Cd1 In1 Li1 Se3 (#8)
functional: r2SCAN+rVV10
volume of the unit cell (12 atoms): 319.2 Å³
volume per atom: 26.60 Å³